Calculated properties

## hexagonal Hf-Zr-Ni-Al compound HfZrNi4Al2 [P-6m2]
PET-OMat-S (machine-learned potential) results
cell volume V: 116.2 Å³
number of formula units Z: 1

## orthorhombic KAgO2 (potassium silver oxide) [Pmmm]
LDA results
cell volume V: 58.28 Å³
number of formula units Z: 1